{"compound": "NpIn₂CoO₈", "space_group": "C2/m", "method": "r2SCAN+U", "nearest-neighbour Np–O distance [Å]": 1.87, "nearest-neighbour Co–O distance [Å]": 1.88, "nearest-neighbour In–O distance [Å]": 2.11}